compound & symmetry & functional & remark & net magnetic moment [μB per formula unit] \\
\hline
CsCl-type TmCd & Pm-3m & DFT-HSE06 & other calculations of this phase find no net moment & 1.63 \\
monoclinic rubidium scandium selenide RbScSe$_2$ & C2/c & r²SCAN+rVV10 & - & 0.00 \\
monoclinic calcium iron nickel carbide Ca$_4$FeNi$_2$C$_5$ & C2/m & DFT-PBEsol & not the ground state & 1.51 \\
SrLaCuSe3 & Pnma & DFT-r2SCAN & - & 0.00 \\